Computed values

Calculations on K<sub>2</sub>MgZrSe<sub>3</sub>S (C2/m) (C2/m-ordered, unlike-pair fraction 44%) with PET-OMat-S (machine-learned potential) yield an energy relative to the Pm order of 7.501 meV/atom.
Calculations on ordered NaSbSe<sub>0.5</sub>S<sub>1.5</sub> (C2/m) with MS-B86bl (remark: doubtful: it includes the strain energy of another functional's geometry) yield an energy relative to the Pm order of -2.549 meV/atom.